Computed values

Crystal	Space group	Functional	Remark	Result
K₂TcCl₆	Fm3̄m	r2SCAN+rVV10	-	conventional cell volume (Z = 4) 915.8 Å³; volume per atom 25.44 Å³
SrLu₂PtO₅	P42₁2	r2SCAN+rVV10	-	cell volume V (18 atoms) 232.2 Å³; volume per atom 12.90 Å³
MnO	R-3m	PET-OMat-S (machine-learned potential)	doubtful	unit cell volume (hexagonal axes) 69.01 Å³; number of atoms in the cell 6; volume per atom 11.50 Å³
TiPdS₂	P6̄m2	LDA+SOC	-	conventional cell volume (Z = 1) 66.57 Å³